First-principles data

Sr2ErNpN4 [P2/m]
functional: r2SCAN
remark: 4f levels left out
calculated band gap: 0.19 eV